compound & symmetry & functional & energy released on reaction with solid magnesium [eV per Mg atom] & first-step mass gain due to Mg uptake [%] \\
\hline
Zr$_{3}$N$_{2}$ & R$\bar{3}$c, rhombohedral & r2SCAN & 0.00 & 0.0 \\